At the r2SCANh level, orthorhombic dirubidium tetrathiomolybdate in Pnma shows a conventional cell volume of 861.6 Å³, a number of formula units Z of 4 and a volume per atom of 30.77 Å³.
According to DFT (PBEsol), tetragonal Ti6Os5Cd in P4/mmm has a conventional cell volume (Z = 1) of 179.4 Å³.
At the DFT (PBE) level, orthorhombic GeSnO4 in Cmmm shows a conventional cell volume of 133.3 Å³ and a number of atoms in the cell of 12.
At the TM level, cubic TiRh2Al in Fm-3m shows a conventional cell volume of 223.8 Å³ and a number of atoms in the cell of 16.
At the HSE06 hybrid DFT level, monoclinic CuMg2InW4O16 in P2/c shows a conventional cell volume of 545.8 Å³ and a number of formula units Z of 2.
At the MACE-MPA-0 (machine-learned potential) level, LaO2 in Amm2 shows a conventional cell volume (Z = 4) of 189.0 Å³.
At the DFT-LDA level, SnSi3Ge4 in P-43m shows a conventional cell volume of 176.6 Å³ and a number of formula units Z of 1.
At the r2SCAN meta-GGA level, BaBe3O4H2 in Ama2 shows a conventional cell volume (40 atoms) of 354.0 Å³.
According to DFT (PBEsol), RbNaZn2As2 in P-3m1 has a conventional cell volume (6 atoms) of 146.6 Å³.
At the r2SCAN meta-GGA level, orthorhombic Zr6Zn5In in Immm shows a conventional cell volume of 456.5 Å³ and a number of atoms in the cell of 24.
At the MACE-MPA-0+D3(BJ) (machine-learned potential) level, monoclinic Al2Se2S in Cm shows a conventional cell volume (Z = 4) of 429.2 Å³.
At the r2SCAN meta-GGA level, hexagonal Pr2Pt6Ga in P63/mmc shows a conventional cell volume (Z = 2) of 357.5 Å³.
According to HSE06 hybrid DFT, MgMnPt2 in Pmmm has a conventional cell volume (4 atoms) of 61.55 Å³ and a volume per atom of 15.39 Å³.
According to r2SCAN meta-GGA, hexagonal LaCu2Al in P63/mmc has a conventional cell volume of 159.0 Å³ and a number of formula units Z of 2.
According to DFT (PBE), RuCoNiSi6 in I4mm has a conventional cell volume of 247.3 Å³, a number of atoms in the cell of 18 and a volume per atom of 13.74 Å³.
At the PET-OMat-S (machine-learned potential) level, trigonal Al2PSb in P3m1 shows a conventional cell volume of 101.1 Å³ and a number of atoms in the cell of 4.
According to rev-vdW-DF2, tetragonal Hf3Se2 in I4/mmm has a conventional cell volume (10 atoms) of 209.6 Å³.
At the DFT (PBE) level, trigonal HgZn3O4 in P3m1 shows a conventional cell volume of 109.0 Å³ and a number of atoms in the cell of 8.
At the PET-OMat-S (machine-learned potential) level, orthorhombic Ca2Mg2HfScGe4 in Amm2 shows a conventional cell volume of 425.0 Å³ and a number of atoms in the cell of 20.
At the SevenNet-0 (machine-learned potential) level, NiAs-type chromium monoantimonide shows a conventional cell volume (Z = 2) of 82.16 Å³ and a volume per atom of 20.54 Å³.
At the DFT-LDA level, hexagonal InVP2Br2 in P-6m2 shows a conventional cell volume of 131.1 Å³, a number of formula units Z of 1 and a volume per atom of 21.84 Å³.
According to DFT (PBE), cubic Cu2PtAl in F-43m has a conventional cell volume of 215.7 Å³ and a number of atoms in the cell of 16.
At the SevenNet-0 (machine-learned potential) level, monoclinic YScGa2O6 in P21/c shows a conventional cell volume of 242.6 Å³ and a number of formula units Z of 2.
At the HISS level, rhombohedral Sn3Ge2 in R3m shows a conventional cell volume (hexagonal axes) of 880.9 Å³ and a number of atoms in the cell of 30.
At the DFT (PBEsol) level, tetragonal Nb8Ni2SnSi in P422 shows a conventional cell volume of 197.3 Å³ and a number of formula units Z of 1.
At the DFT (PBEsol) level, BeCu2GeSe4 in Amm2 shows a conventional cell volume (Z = 2) of 319.3 Å³.
At the r2SCAN+rVV10 level, FeB-type hafnium monoboride in Pnma shows a conventional cell volume (Z = 4) of 102.6 Å³ and a volume per atom of 12.82 Å³.
According to MACE-MPA-0+D3(BJ) (machine-learned potential), orthorhombic Ga3AsN2 in Cmc21 has a conventional cell volume (24 atoms) of 346.3 Å³ and a volume per atom of 14.43 Å³.
According to PET-MAD-S 1.6 (machine-learned potential), monoclinic Al3InP2Sb2 in Cm has a conventional cell volume of 415.5 Å³ and a number of atoms in the cell of 16.
According to r2SCAN+rVV10, trigonal CdAt in P-3m1 has a conventional cell volume (4 atoms) of 158.5 Å³ and a volume per atom of 39.62 Å³.
At the r2SCAN meta-GGA level, tetragonal TiCuAl2 in P4/mmm shows a conventional cell volume of 57.77 Å³ and a number of atoms in the cell of 4.
At the r2SCAN meta-GGA level, lithiated spinel LiVO2 shows a conventional cell volume (64 atoms) of 556.8 Å³ and a volume per atom of 8.700 Å³.